First-principles data

Ti6TaAl5 [Cmmm] / r2SCAN / reflectance at a wavelength of 450 nm: 53 % / reflectance at a wavelength of 550 nm: 58 % / reflectance at a wavelength of 633 nm: 60 % / reflectance at a wavelength of 650 nm: 59 %
YPd$_6$Zn [P4/mmm, no. 123] / r2SCAN / G: 40.1 GPa / elastic modulus (E): 110 GPa / Poisson coefficient: 0.38 / theoretical density: 10.4 g/cm³ / bulk modulus −V(∂P/∂V): 149 GPa / universal anisotropy index A^U: 2.6
La$_6$CBi$_2$N [Fm$\bar{3}$m, no. 225] / r2SCAN+rVV10 / bulk modulus B$_0$: 72 GPa
Sillén-type BaBiO2Br [Cmcm] / r2SCAN / a-axis hole effective mass: 1.3 m_0 / hole effective mass along c: 3.3 m_0
La$_4$Ge$_3$S$_{12}$ [R3c, no. 161] / HSE06 / computed minimum direct energy gap: 3.08 eV / computed band gap in the presence of spin-orbit coupling: 2.97 eV
NaTlCdCl$_6$ [P$\bar{3}$1c, no. 163] / r2SCAN+rVV10 / average partial charge on sodium by Bader partitioning: 0.89 e / average partial charge on thallium by Bader partitioning: 1.41 e / average partial charge on cadmium by Bader partitioning: 1.23 e / average partial charge on chlorine by Bader partitioning: -0.59 e
R-3m PtCoO2(01-12) on I41/a CaWO4(112) / r2SCAN+rVV10 / shortest interfacial contact distance: 1.85 Å / interfacial dipole: 0.629 eV
Mn$_2$Fe$_3$Ga$_3$ [Pmmm, no. 47] / r2SCAN / electric field gradient V$_{zz}$ at Mn: -3.40 ×10²¹ V/m² / η$_Q$(Mn): 0.79 / Mn quadrupolar coupling magnitude: 27.1 MHz / highest NQR transition frequency for Mn: 7.42 MHz